[HSE06+SOC] CdSe0.125Te0.875/Zn0.625Cd0.375Te interface, strained to Zn0.625Cd0.375Te (110): ΔEc (Zn0.625Cd0.375Te relative to CdSe0.125Te0.875) = 0.406 eV, ΔEv (CdSe0.125Te0.875 relative to Zn0.625Cd0.375Te) = 0.102 eV, computed band gap Eg of CdSe0.125Te0.875 = 1.11 eV, computed band gap Eg of Zn0.625Cd0.375Te = 1.62 eV
[r2SCAN+rVV10] K2C2 in I41/acd: incompressibility = 22 GPa
[r2SCAN+rVV10] Na2ZnHf2Se6 in C2/m: 3d orbital population per Zn atom (occupied states) = 10, centre of gravity of the occupied Zn 3d states with respect to the top of the valence band = -6.46 eV, 5d orbital population per Hf atom (occupied states) = 2.6, 4p orbital population per Se atom (occupied states) = 4.8, centre of gravity of the occupied Se 4p states with respect to the top of the valence band = -2.27 eV
[r2SCAN+SOC] Sc2S3 in Fddd: intrinsic Seebeck coefficient along the a axis at 900 K = -267 μV K⁻¹, intrinsic b-axis thermopower at 900 K = -220 μV K⁻¹, Seebeck coefficient Sc of the undoped material at 900 K = -194 μV K⁻¹